First-principles data

We ran r²SCAN+rVV10 with HSE06 band edges on I on Te's site in wurtzite CdTe (space group P63mc) (in the growth that favours it most) and found that its formation energy ΔEf with the Fermi level at the center of the bandgap is 0.12 eV.

We ran r²SCAN on Y5SbP4 (space group Immm) (+6.75% shear strain between [010] and [001]) and found that its frequency of the lowest Γ-point optical mode (negative values denote imaginary frequencies) is 76.12 cm^-1.

When scandium titanium nickel hydride (ScTiNi2H6) (space group Amm2) is calculated with r²SCAN, the formation energy per atom is -0.43 eV atom⁻¹.

We ran r²SCAN+rVV10 on C5H3NI2 (space group Fmm2) and found that its m*h,b is 0.48 m0, its a-axis hole mass mh,a is 1.7 m0 and its m*h,∥c is 5.8 m0.

We ran r²SCAN+rVV10 on radium copper thorium selenide (Ra2Cu2ThSe5) (space group C2/m) and found that its energy above the convex hull is 0.0 meV per atom, its energy of cohesion is 4.78 eV atom⁻¹, its density is 7.30 g/cm3 and its formation energy with SOC is -1.632 eV atom⁻¹.

We ran HSE06 on CrSbS2 (space group R-3m) and found that its calculated energy gap is 0.00 eV.

We ran r²SCAN on YNi3Ga4 intermetallic (space group P4/mmm) and found that its PDOS(EF) of yttrium 4d orbitals per eV per atom of Y is 0.71, its PDOS(EF) of nickel 3d orbitals per eV per atom of Ni is 0.59, its PDOS(EF) of gallium 4s orbitals per eV per atom of Ga is 0.050 and its PDOS(EF) of gallium 4p orbitals per eV per atom of Ga is 0.34.

When Th3Pd4 intermetallic (space group R-3) is calculated with r²SCAN, the modulus of elasticity in shear is 19.7 GPa, the modulus of elasticity is 55.7 GPa, the lateral contraction ratio ν is 0.42, the density is 11.7 g/cm3, the incompressibility K is 109 GPa and the universal anisotropy index A^U is 0.30.

When CaReO4Cl·2H2O (space group Cmcm) is calculated with r²SCAN, the second-order elastic constant C11 is 63.7 GPa, the second-order elastic constant C12 is 21.7 GPa, the second-order elastic constant C13 is 32.6 GPa, the second-order elastic constant C22 is 52.2 GPa, the second-order elastic constant C23 is 29.5 GPa and the second-order elastic constant C33 is 69.1 GPa.

When lanthanum scandium iridium germanide (La2ScIr3Ge4) (space group P-4m2) is calculated with r²SCAN, the volume per atom is 19.8 Å^3/atom.

When Cs3AsTe4(001) (space group Pnma) is calculated with r²SCAN+rVV10, the surface energy per unit area is 0.24 J m⁻².

We ran r²SCAN+rVV10 on P63/mmc CrSb(10-10) on P-6m2 NbN(10-11) and found that its work of separation is 2.43 J m⁻², its shortest interfacial contact distance is 2.80 Å and its contact potential difference V_CPD is 1.41 eV.